DFT results

With r²SCAN, we obtain for RaAgO2 (P4/mmm) an energy above hull (E_hull) of 0.0 meV/atom, an atomisation energy per atom of 4.01 eV per atom, a density of states at the Fermi level of 0.15 per eV per atom, a bare Sommerfeld coefficient of 1.44 mJ/(mol K²), a mass density of 8.51 g cm⁻³ and a formation energy E_f calculated with spin–orbit coupling (SOC) of -1.510 eV per atom.
With r²SCAN, we obtain for Sc2NbRu5B2 (P4/mbm) an energy above hull (E_hull) of 10 meV/atom, an atomisation energy per atom of 6.44 eV per atom, a density of states at the Fermi level of 0.61 per eV per atom, a bare Sommerfeld coefficient of 14.4 mJ/(mol K²) and a mass density of 8.69 g cm⁻³.
Calculations on LaZn2GaAl (Imm2) with r²SCAN yield an energy above hull (E_hull) of 6 meV/atom, an atomisation energy per atom of 3.20 eV per atom, a density of states at the Fermi level of 0.29 per eV per atom, a bare Sommerfeld coefficient of 3.45 mJ/(mol K²) and a mass density of 6.20 g cm⁻³.
Calculations on Co2LaSi (Cmcm, no. 63) with r²SCAN yield an energy above hull (E_hull) of 90 meV/atom, an atomisation energy per atom of 4.90 eV per atom, a density of states at the Fermi level of 0.52 per eV per atom, a bare Sommerfeld coefficient of 4.92 mJ/(mol K²) and a mass density of 6.90 g cm⁻³.
With r²SCAN, we obtain for La6Pt13Ga4 (Im-3m) an energy above hull (E_hull) of 6 meV/atom, an atomisation energy per atom of 5.85 eV per atom, a density of states at the Fermi level of 0.38 per eV per atom, a bare Sommerfeld coefficient of 20.7 mJ/(mol K²), a mass density of 13.12 g cm⁻³ and a formation energy E_f calculated with spin–orbit coupling (SOC) of -1.083 eV per atom.
Calculations on O9Pa3Pu2 (I-4m2, no. 119) with r²SCAN yield an energy above hull (E_hull) of 29 meV/atom, an atomisation energy per atom of 7.36 eV per atom, a density of states at the Fermi level of 0.42 per eV per atom, a bare Sommerfeld coefficient of 13.9 mJ/(mol K²), a mass density of 10.85 g cm⁻³ and a formation energy E_f calculated with spin–orbit coupling (SOC) of -3.707 eV per atom.
Calculations on Sc5MgIn4 (Pmmm) with r²SCAN yield an energy above hull (E_hull) of 26 meV/atom, an atomisation energy per atom of 3.61 eV per atom, a density of states at the Fermi level of 0.55 per eV per atom, a bare Sommerfeld coefficient of 12.9 mJ/(mol K²) and a mass density of 5.24 g cm⁻³.
Calculations on ScMg3Ag (Pnma) with r²SCAN yield an energy above hull (E_hull) of 37 meV/atom, an atomisation energy per atom of 2.50 eV per atom, a density of states at the Fermi level of 0.61 per eV per atom, a bare Sommerfeld coefficient of 7.20 mJ/(mol K²) and a mass density of 3.51 g cm⁻³.
With r2SCAN+rVV10, we obtain for SnTe5 (P2/m, no. 10) an energy above hull (E_hull) of 42 meV/atom, an atomisation energy per atom of 2.72 eV per atom, a density of states at the Fermi level of 0.40 per eV per atom, a bare Sommerfeld coefficient of 5.70 mJ/(mol K²), a mass density of 6.51 g cm⁻³ and a formation energy E_f calculated with spin–orbit coupling (SOC) of -0.054 eV per atom.
Calculations on LiPt4CdP (P4/mmm) with r²SCAN yield an energy above hull (E_hull) of 53 meV/atom, an atomisation energy per atom of 4.62 eV per atom, a density of states at the Fermi level of 0.27 per eV per atom, a bare Sommerfeld coefficient of 4.48 mJ/(mol K²), a mass density of 14.35 g cm⁻³ and a formation energy E_f calculated with spin–orbit coupling (SOC) of -0.480 eV per atom.
Calculations on AsBa2PPt6 (R-3m, no. 166) with r²SCAN yield an energy above hull (E_hull) of 53 meV/atom, an atomisation energy per atom of 5.24 eV per atom, a density of states at the Fermi level of 0.43 per eV per atom, a bare Sommerfeld coefficient of 10.1 mJ/(mol K²), a mass density of 12.29 g cm⁻³ and a formation energy E_f calculated with spin–orbit coupling (SOC) of -0.749 eV per atom.
Calculations on AsOPSc3 (P21/m, no. 11) with r²SCAN yield an energy above hull (E_hull) of 103 meV/atom, an atomisation energy per atom of 5.61 eV per atom, a density of states at the Fermi level of 0.32 per eV per atom, a bare Sommerfeld coefficient of 4.50 mJ/(mol K²) and a mass density of 3.76 g cm⁻³.
With r²SCAN, we obtain for Au2LaSn (P63/mmc, no. 194) an energy above hull (E_hull) of 1 meV/atom, an atomisation energy per atom of 4.29 eV per atom, a density of states at the Fermi level of 0.51 per eV per atom, a bare Sommerfeld coefficient of 4.80 mJ/(mol K²), a mass density of 11.2 g cm⁻³ and a formation energy E_f calculated with spin–orbit coupling (SOC) of -0.785 eV per atom.
With r²SCAN, we obtain for YbCo2Ge2 (I4/mmm) an energy above hull (E_hull) of 0.0 meV/atom, an atomisation energy per atom of 4.32 eV per atom, a density of states at the Fermi level of 0.62 per eV per atom, a bare Sommerfeld coefficient of 7.35 mJ/(mol K²), a mass density of 9.32 g cm⁻³ and a formation energy E_f calculated with spin–orbit coupling (SOC) of -0.484 eV per atom.
Calculations on CrTiSe4 (P2/m) with r2SCAN+rVV10 yield an energy above hull (E_hull) of 25 meV/atom, an atomisation energy per atom of 4.22 eV per atom, a density of states at the Fermi level of 0.37 per eV per atom, a bare Sommerfeld coefficient of 5.22 mJ/(mol K²) and a mass density of 5.45 g cm⁻³.
With r²SCAN, we obtain for LaYIn2 (P4/mmm) an energy above hull (E_hull) of 62 meV/atom, an atomisation energy per atom of 3.80 eV per atom, a density of states at the Fermi level of 0.51 per eV per atom, a bare Sommerfeld coefficient of 4.84 mJ/(mol K²) and a mass density of 6.57 g cm⁻³.